| Formula | Symmetry | Case | Method | Remark | Result | measured |
|---|---|---|---|---|---|---|
| TaWB3 | Cmcm, orthorhombic | - | DFT (r2SCAN) | - | absorption cross section per particle volume (C_abs/V) for a small sphere immersed in water, 400 to 700 nm 14 μm²/μm³; absorption cross section per particle volume (C_abs/V) for a small sphere immersed in water, 700 to 1350 nm 2.8 μm²/μm³ | - |
| CdBr3 | C2 | - | DFT-LDA | - | calculated bandgap energy 2.11 eV | - |
| MgTi2O4 | I41/a, tetragonal | - | r²SCAN+U | - | mass-specific heat capacity at 300 K 0.717 J/g·K | - |
| KAgMgBr4 | P21/m | - | r²SCAN+rVV10 shifted to the HSE06 gap | - | b-axis refractive index at 589 nm 1.81; refractive index at 42° from [001] at a wavelength of 589 nm 1.82; n (λ = 589 nm, E at 28° to a) 1.86 | - |
| GdMgCuAs2 | P3m1 | - | DFT (r2SCAN) | - | d_NN(Cu–As) 2.51 Å; d_NN(Mg–As) 2.55 Å; d_NN(Gd–As) 2.89 Å | - |
| NaPuO2 | C2/c, monoclinic | - | hybrid DFT (HSE06) | - | calculated bandgap energy 1.90 eV | - |
| ZrTiPbO2 | Cmcm, orthorhombic | - | MACE-MPA-0 (machine-learned potential) | - | enthalpy of formation -1.99 eV atom⁻¹ | - |
| PbCdSe2 | Pmmn, orthorhombic | - | rev-vdW-DF2 | doubtful: the gap is so narrow that the bands may be inverted | electron effective mass m* 0.31 m₀ | - |
| Pb3Hg3S2Te4 | P4mm, tetragonal | - | WC | - | electronic density of states near the Fermi level (within about 0.4 eV) 0.428 states/eV per atom | - |
| RbHo2Cu3S5 | Cmcm | - | DFT (r2SCAN) | - | averaged Rb self-IFC 37 N/m; averaged Ho self-IFC 142 N/m; averaged Cu self-IFC 49 N/m; averaged S self-IFC 122 N/m | - |
| MgO | Fm-3m | B on Mg's site next to a vacancy of O | hybrid DFT (HSE06) | B_Mg–v_O can rearrange into a lower defect; some electrons of B_Mg(-2) may be the host's own | association energy (positive if bound) for Fermi energy at the conduction band edge 1.03 eV | - |
| AgInSe2O8 | C2/m, monoclinic | - | hybrid DFT (HSE06) | - | electron effective mass m* 0.42 m₀ | - |
| LuNiAl4 | Cmcm, orthorhombic | - | DFT (r2SCAN) | - | ε_1 at 633 nm 0.98; optical dielectric constant (imaginary part, 633 nm) 27 | - |
| AgCuCl6 | R-3 | at 4.5 GPa | GFN1-xTB (tight binding) | - | electronic density of states near the Fermi level (within about 0.2 eV) 0.660 states/eV per atom | - |
| La5Pb3I | P63/mcm | - | DFT (r2SCAN) | - | plasma frequency 1.43 eV; root mean square (RMS) electron velocity on the Fermi surface 2.40 ×10⁵ m/s; product of electrical resistivity ρ and carrier mean free path λ 61.7 ×10⁻¹⁶ Ω m²; minimum plasma energy ħω_p 1.17 eV; Drude plasma energy (maximum over directions) 1.85 eV; ρ_0λ along the best axis 37.4 ×10⁻¹⁶ Ω m² | - |
| Sc2Os5B4 | Pbam, orthorhombic | - | DFT (r2SCAN) | - | ρλ along the worst axis 95.1 ×10⁻¹⁶ Ω m² | - |
| Pb10O4(BO3)3I3 | Cc, monoclinic | - | DFT (r2SCAN) | - | energy above the convex hull 4 meV atom⁻¹; cohesive energy 4.60 eV atom⁻¹; density ρ 7.48 g cm⁻³; spin-orbit-corrected formation energy per atom -1.492 eV atom⁻¹ | - |
| Sr8Au3In4N5 | Immm, orthorhombic | - | DFT (r2SCAN) | - | Fermi-level DOS projected onto Sr 4d orbitals (per eV per Sr atom) 0.093; Fermi-level DOS projected onto Au 5d orbitals (per eV per Au atom) 0.023; Fermi-level DOS projected onto In 5s orbitals (per eV per In atom) 0.019; Fermi-level DOS projected onto In 5p orbitals (per eV per In atom) 0.43; Fermi-level DOS projected onto N 2p orbitals (per eV per N atom) 0.051 | - |
| NbOBr3 | P-421m, tetragonal | - | r²SCAN+rVV10 | - | square root of the per-axis mean-square displacement (MSD) of Nb at 298 K 0.112 Å; square root of the per-axis mean-square displacement (MSD) of O at 298 K 0.127 Å; square root of the per-axis mean-square displacement (MSD) of Br at 298 K 0.142 Å | - |
| gamma-Ge3N4 | Fd-3m | - | optB88-vdW | - | shear modulus (isotropic average) 159 GPa; isotropic modulus of elasticity E 382 GPa; Poisson's ratio of a randomly oriented polycrystal 0.200; C11 348 GPa; C12 144 GPa; C13 144 GPa | shear modulus = 141 GPa (γ, spinel, nanoindentation) |
| Ag3NbSe2S2 | Cmm2, orthorhombic | Ti at the Nb position (Ti_{Nb}), defect formation energy minimized over growth conditions | r²SCAN+rVV10 with HSE06 band edges | - | formation energy with the Fermi level at midgap 0.18 eV | - |
| CaSnF6 | Fm-3m, cubic | - | DFT (r2SCAN) | - | electron effective mass for density of states calculations 0.75 m₀; effective density of states in the conduction band at 300 K 1.6e+19 per cm³; splitting between the lowest and second-lowest conduction bands 3.74 eV; hole effective mass 5.6 m₀; hole DOS effective mass 21 m₀; valence band effective density of states N_v at 300 K 2.4e+21 per cm³ | - |
| SrPtGe2Si | I4mm, tetragonal | - | DFT (PBEsol) | - | C33 150.7 GPa; C44 50.45 GPa; unscreened plasma energy averaged over polarisation directions 4.993 eV; in-plane Drude plasma frequency 5.261 eV; c-axis unscreened plasma energy 4.409 eV; (ρλ)_avg over directions 16.00 10⁻¹⁶ Ω m² | - |
| C28H14Cl2N4 | P-1, triclinic | under biaxial strain of +0.75% in the (001) plane | r²SCAN+D3(BJ) | - | a-axis lattice constant 7.261 Å; b 8.053 Å; unit-cell parameter c 9.739 Å; density ρ 1.542 g cm⁻³; mean NN distance 1.201 Å; minimum distance from N to its nearest neighbors 1.170 Å | - |
| Mg2PN3 | Cmc21 | electrons | PBEsol on HSE06 bands | - | maximum phonon energy 140 meV | - |
| Mo(110)/SrMg2Sb2(0001) interface | - | - | r²SCAN+rVV10 | - | minimum interfacial distance 2.67 Å; interfacial dipole shift 1.77 eV | - |
| ZrO2/crystalline Mg interface | - | - | r²SCAN with HSE06 band edges | a learned potential made the glass; doubtful | Schottky barrier height for holes 4.387 eV | - |
| K4SrBr6 | R-3c | - | r²SCAN+rVV10 | - | V/N 34.8 A^3/atom | - |
| Li2SrGeS4 | I-42m | La on Sr's site, in the growth that favours it most | r²SCAN with HSE06 band edges | further charges may be stable | formation energy with the Fermi level at midgap 0.13 eV | - |
| Ca3ZnN2O | P4/mmm, tetragonal | - | revTPSS | - | enthalpy of formation -1.36 eV atom⁻¹ | - |
| CrRhPt2 | P4/mmm, tetragonal | - | DFT (r2SCAN) | - | number of electrons in occupied 3d states per Cr atom 4.9; centre of gravity of the occupied Cr 3d states with respect to the Fermi energy -2.25 eV; number of electrons in occupied 4d states per Rh atom 8.2; centre of gravity of the occupied Rh 4d states with respect to the Fermi energy -2.80 eV; number of electrons in occupied 5d states per Pt atom 8.9; centre of gravity of the occupied Pt 5d states with respect to the Fermi energy -3.94 eV | - |
| TaW3 | Fm-3m | (111) surface, ending in half a plane of Ta over W | DFT (r2SCAN) | - | displacement of surface tantalum atoms away from the middle of the slab -0.25 Å | - |